Simulation summary

TiScB4 (Pmmm), spin-orbit: if heavy by r2SCAN -> resistivity at 300 K of a square wire 8 nm wide in r2SCAN, with any correction for spin-orbit coupling 20.8 μΩ cm
Cd7Li5 (C2/m) by r2SCAN -> resistivity at 300 K of a square wire 8 nm wide in r2SCAN, with any correction for spin-orbit coupling 28.0 μΩ cm, Drude lifetime of the electrons at 300 K in r2SCAN, with any correction for spin-orbit coupling 10.6 fs, phonon-limited resistivity at 77 K by Ziman's formula in r2SCAN, with any correction for spin-orbit coupling 2.68 μΩ cm, plasma energy in r2SCAN, with any correction for spin-orbit coupling 5.85 eV, rise of the phonon-limited resistivity with temperature at 300 K in r2SCAN, with any correction for spin-orbit coupling 0.355 % per K, ratio of the highest to the lowest resistivity by direction 1.25